DFT results

crystal, symmetry, case, method, cubic forces at classical thermal displacements percent of harmonic, four phonon percent of heat carrying phonons scattering, tunnelling percent of conductivity
LaRhTeO₆, "P3̄1c, no. 163", calculated at 600 K, r2SCAN, 19, 7, 11
InMoO₄, "P2₁/c, no. 14", calculated at 300 K, r2SCAN+U, 15, 5, 8
CsCrP₂O₇, "P2₁/c, no. 14", calculated at 600 K, r2SCAN+U, 18, 21, 49
EuPS3, P21/c, at 300 K, r2SCAN, 17, 7, 7
TlScSe2, R-3m, at 300 K, r2SCAN+rVV10, 21, 24, 6
Be₂SnGeP₄, "I4̄, no. 82", calculated at 300 K, r2SCAN, 15, 5, 0.00
DyPS₄, "I4₁/acd, no. 142", calculated at 600 K, r2SCAN, 23, 11, 34
A15 Mo₃Pt, "Pm3̄n, no. 223", calculated at 600 K, r2SCAN, 20, 8, 9